DFT results

K2PtCl6 (#87) was studied in r2SCAN+rVV10, where its enthalpy of formation equals -1.52 eV atom⁻¹. In experiments on K2PtCl6 (Fm-3m), the formation enthalpy is -1229.3 kJ/mol (298 K).
CaThBr6 (#12) was studied in r2SCAN+rVV10, where its enthalpy of formation equals -2.04 eV atom⁻¹.
Within r2SCAN+rVV10, Tl2LaCeS4 (#10) is found to have an enthalpy of formation of -1.71 eV atom⁻¹.
Within mBEEF, Mg3HgTe3Se (R3m) is found to have an enthalpy of formation of -0.90 eV atom⁻¹.
SrRhIrAs2 (#119) was studied in r2SCAN, where its enthalpy of formation equals -0.80 eV atom⁻¹.
Within r2SCAN, Nb2Cr4C3 (#129) is found to have an enthalpy of formation of -0.21 eV atom⁻¹.
Within r2SCAN, V2MoCr (#44) is found to have an enthalpy of formation of -0.02 eV atom⁻¹.
Within MS-B86bl, Sc2MnGa (#123) is found to have an enthalpy of formation of -0.34 eV atom⁻¹.
MgGa2Al2 (#139) was studied in AM05 (remark: doubtful: it includes the strain energy of another functional's geometry), where its enthalpy of formation equals -0.02 eV atom⁻¹.
Within r2SCAN+SOC, Au4AgSn3 (#25) is found to have an enthalpy of formation of -0.08 eV atom⁻¹.
Within SCAN, HfAuIn (#216) is found to have an enthalpy of formation of -0.71 eV atom⁻¹.
Within r2SCAN, Sr5Ga6 (#65) is found to have an enthalpy of formation of -0.51 eV atom⁻¹.
Within r2SCAN, La4NiSn8 (#25) is found to have an enthalpy of formation of -0.71 eV atom⁻¹.
Within r2SCAN+rVV10, C22H12O4 (#2) is found to have an enthalpy of formation of -0.13 eV atom⁻¹.
Ti2NiIrCu2Al2 (#115) was studied in r2SCAN, where its enthalpy of formation equals -0.60 eV atom⁻¹.
Within PBEsol, La2FeMo3C4 (#21) is found to have an enthalpy of formation of 0.03 eV atom⁻¹.
Ca3Pd8Ag (#160) was studied in r2SCAN, where its enthalpy of formation equals -0.57 eV atom⁻¹.
Within r2SCAN, Sr2Pt5Ag5 (#47) is found to have an enthalpy of formation of -0.42 eV atom⁻¹.
Within PET-OMAD-S (machine-learned potential), Ca2CdTe3 (Immm) is found to have an enthalpy of formation of -1.15 eV atom⁻¹.
SrAlH5 (#19) was studied in r2SCAN+rVV10, where its enthalpy of formation equals -0.43 eV atom⁻¹.
Within r2SCAN, ferroelectric Sn2P2S6 is found to have an enthalpy of formation of -0.41 eV atom⁻¹.
Within r2SCAN, BaFeGa3 (#221) is found to have an enthalpy of formation of -0.31 eV atom⁻¹.
PtNiSi (P4/nmm) was studied in PET-OMat-S (machine-learned potential), where its enthalpy of formation equals -0.65 eV atom⁻¹.
Mg4In3Bi (#51) was studied in r2SCAN, where its enthalpy of formation equals -0.09 eV atom⁻¹.